Calculations on Sc$_7$Sn$_3$N$_2$ (space group Cmmm, No. 65) with r²SCAN yield a total spin mag. moment incl. SO coupling of 0.81 μB per formula unit. With LDA, we obtain for RbAg$_3$Te$_2$ (space group P-3m1, No. 164) a frequency of the lowest Γ-point optical mode (negative values denote imaginary frequencies) of 39.39 cm⁻¹, a one-third of the trace of the high-frequency dielectric tensor of 6.806, a long-wavelength refractive index n$_∞$ averaged over polarisation directions of 2.609 and a signed birefringence (n$_ε$ − n$_ω$) of -0.195. Calculations on BaMnH2Cl8 (space group C2/m) with r²SCAN+U+rVV10 yield an average QTAIM atomic volume of Ba of 28.4 Å^3, an average QTAIM atomic volume of Mn of 8.3 Å^3, an average QTAIM atomic volume of H of 2.7 Å^3 and an average QTAIM atomic volume of Cl of 28.9 Å^3. Calculations on Ni$_2$Pt$_9$In (space group P4/mmm, No. 123) with r²SCAN yield a volume per atom of 14.9 Å³ per atom. With r²SCAN+U+rVV10, we obtain for FeNpI$_6$ (space group P-31m, No. 162) a crystallographic density D$_x$ of 5.52 g cm⁻³. Calculations on LuBiO$_3$ (space group R3c, No. 161) (for T = 300 K) with r²SCAN yield a third-order anharmonic force in classically sampled thermal configurations as a percent of the harmonic force of 16, a 100 × τ$_{4ph}$⁻¹/τ$_{total}$⁻¹ for heat-carrying modes of 14 and a 100 × κ$_C$/(κ$_P$ + κ$_C$) of 11. Calculations on a random alloy of IrSbS0.75Te0.25 (space group P213) with r²SCAN yield an average nearest-neighbor distance d(Ir–S) of 2.51 Å, an average nearest-neighbor distance d(Ir–Te) of 2.60 Å, an average nearest-neighbor distance d(Sb–S) of 2.54 Å and an average nearest-neighbor distance d(Sb–Te) of 2.73 Å. With r²SCAN and r²SCAN+rVV10, we obtain for BaSn$_2$Te$_3$ (space group P-3m1, No. 164) a highest LO frequency of the IR-active modes of 144 cm⁻¹. Calculations on CuCrO$_4$ (copper(II) chromate) (space group P-1, No. 2) with r²SCAN+U+rVV10 yield an energy by which FM order is favored over the best competing order of -18 meV per magnetic atom. Calculations on Au4InSb (space group Cm) with r²SCAN yield a ratio of absorption cross-section to particle volume for a small sphere suspended in water at wavelengths of 400 to 700 nm of 15 μm²/μm³ and a ratio of absorption cross-section to particle volume for a small sphere suspended in water at wavelengths of 700 to 1350 nm of 3.0 μm²/μm³. Calculations on Sr$_2$Pt$_2$Bi$_3$ (space group C2/m, No. 12) with r²SCAN+rVV10 yield a density of states at the Fermi level of 0.56 per eV per atom. Calculations on Sc$_6$RhSe$_2$ (space group P-62m, No. 189) with r²SCAN yield a paramagnetic Curie temperature θ$_p$ of 12 K.